Calculated properties

rhombohedral alite (tricalcium silicate) by r²SCAN (remark: signs depend on the cell's orientation) → linear electro-optic coefficient r13 0.61 pm/V, linear electro-optic coefficient r51 -0.53 pm/V, linear electro-optic coefficient r33 0.47 pm/V, linear electro-optic coefficient r22 0.27 pm/V
InGeTe3 (space group P-31m) by derived from AMSET without the carriers' screening of phonons (r2SCAN's bands fitted to HSE06's, with spin-orbit coupling), and from the phonons' Boltzmann equation (r2SCAN+rVV10) → peak p-type ZT at 600 K with the lattice thermal conductivity scaled from 300 K 0.555
WSTe (space group R3m), under biaxial strain of -0.5% in the (0001) plane by rev-vdW-DF2 → average volume per atom 21 Å^3/atom
RbMn2Se4 (space group P2/m) by r²SCAN → ΔH_f -0.9 eV/atom